First-principles data

Task: estimate the DFT-r2SCAN result for cubic CsAc3F10 (No. 225).
Answer: ω_max 467 cm^-1, maximum ωLO(Γ) 463 cm^-1, ⟨ωph⟩ 187 cm^-1, Debye temperature from the mean phonon frequency 358 K, largest phonon DOS gap 62 cm^-1 and ZPE 34.8 meV per atom

Task: estimate the DFT-r2SCAN result for a (100) slab of monoclinic tellurium(IV) oxide (No. 5) (terminated by O over Te).
Answer: filled surface-state level above Ev 0.23 eV and isotropic part of the surface stress tensor (positive for tension) 0.7 N/m

Task: estimate the DFT-PBEsol result for trigonal BeCd2Te3 (No. 156).
Answer: E_form -0.29 eV atom⁻¹

Task: estimate the DFT-r2SCAN result for 155Gd Mössbauer spectroscopy of orthorhombic Gd2AgSi3 (No. 44).
Answer: average Mössbauer isomer shift (IS) referenced to a source in a matrix of SmPd3 0.60 mm/s

Task: estimate the DFT-PBEsol result for monoclinic BaAgAuF6 (No. 5) (remark: without LO-TO splitting).
Answer: highest Γ-point phonon frequency 589 cm^-1

Task: estimate the DFT-r2SCAN result for cubic ZnIn2S4 (Fd-3m) (at 600 K).
Answer: upper cut-off frequency enclosing 50% of the integrated spectral thermal conductivity κ(ω) 33 cm^-1 and upper cut-off frequency enclosing 90% of the integrated spectral thermal conductivity κ(ω) 94 cm^-1

Task: estimate the r²SCAN+rVV10 result for an amorphous solid of 30.0% CaO, 10.0% Al2O3, 60.0% SiO2 by moles (remark: a learned potential made the glass; this method failed its lab check; its conductivities tend to be low).
Answer: 600 K thermal conductivity by the Allen-Feldman (AF) method 1.03 W/m·K

Task: estimate the r²SCAN+rVV10 result for tetragonal Cr3FeAl4 (No. 123) (remark: not the ground state).
Answer: reflectance at 589 nm 48.31 %, refractive index at 589 nm 3.482, optical constant k at λ = 589 nm 2.619, refractive index at 193 nm 2.378 and optical constant k at λ = 193 nm 2.001